Compound  Theory  Remark  Result
AgGaTe2 (103) deposited on BaTiSi3O9 (0001)  r2SCAN+rVV10  -  work of separation 0.855 J m-2; shortest nearest-neighbor distance across the interface 1.78 angstrom; interfacial dipole 0.533 eV
In (101) deposited on As (0001)  r2SCAN+rVV10  -  work of separation 0.589 J m-2; shortest nearest-neighbor distance across the interface 2.95 angstrom; Φ(In) − Φ(As) -0.436 eV
ZnO (10-10) deposited on TbVO4 (110)  r2SCAN+rVV10  -  work of separation 1.01 J m-2; shortest nearest-neighbor distance across the interface 1.99 angstrom; interfacial dipole -0.776 eV
ZnF2 (101) deposited on SnO2 (101), lattice match 3  r2SCAN+rVV10  -  work of separation 2.58 J m-2; shortest nearest-neighbor distance across the interface 1.96 angstrom; interfacial dipole -0.203 eV
RuAl (110) on top of ZrN (001)  r2SCAN+rVV10  -  work of separation 2.96 J m-2; W_ad (capped at 2γ_metal) 2.96 J m-2; equilibrium contact angle 84.4 degrees; metal–substrate distance 2.41 angstrom
CdBr2 (0001) [4H polytype] deposited on Sr2NI (0001)  r2SCAN+rVV10  -  work of separation 0.136 J m-2; shortest nearest-neighbor distance across the interface 3.94 angstrom; interfacial dipole 0.0872 eV
TiSi2 (021) [Cmcm] deposited on Si (110)  r2SCAN+rVV10  this method failed a lab check: work of separation  work of separation 2.23 J m-2
BeO (10-10) deposited on P (010)  r2SCAN+rVV10  -  work of separation 0.429 J m-2; shortest nearest-neighbor distance across the interface 2.98 angstrom; interfacial dipole -0.304 eV
TiAl3 (001) deposited on hexagonal Co (10-10)  r2SCAN+rVV10  -  work of separation 4.26 J m-2; shortest nearest-neighbor distance across the interface 2.30 angstrom; Φ(TiAl3) − Φ(Co) -0.503 eV
ZrSiS (001) deposited on Nb3B4 (001)  r2SCAN+rVV10  -  work of separation 2.38 J m-2; shortest nearest-neighbor distance across the interface 2.38 angstrom; Φ(ZrSiS) − Φ(Nb3B4) 0.74 eV
CaAg (111) deposited on CaO (100)  r2SCAN+rVV10  this method failed a lab check: work of separation  work of separation 0.573 J m-2
Cu3Al (001) deposited on AgLaOS (001), lattice match 2  r2SCAN+rVV10  this method failed a lab check: work of separation  work of separation 1.80 J m-2